Computed values

rock-salt SnS by r2SCAN => volume of the conventional unit cell (Z = 4) 196.2 Å³
PtCu (space group I41/amd) by EAM (force field) => volume of the conventional unit cell (Z = 4) 102.5 Å³
Hf4Ta3 (space group Imm2) by PET-OMat-S (machine-learned potential) => volume of the conventional unit cell 289.1 Å³, number of atoms in the cell 14
Mo3Rh2Ni (space group P-6m2) by PBEsol => volume of the conventional unit cell (Z = 1) 83.27 Å³
SrZn3Ga (space group I4mm) by r²SCAN+D3(BJ) => volume of the conventional unit cell 196.3 Å³, number of formula units Z 2, volume per atom 19.63 Å³
Sc2Ti2O7 (space group C2/m) by r2SCAN => volume of the conventional unit cell 287.8 Å³, number of atoms in the cell 22
Mg9Te2SeC9 (space group P-62m) by r2SCAN => volume of the conventional unit cell (Z = 1) 319.2 Å³
Sr4NiO5 (space group P4/m) by r²SCAN+U => volume of the conventional unit cell (20 atoms) 305.6 Å³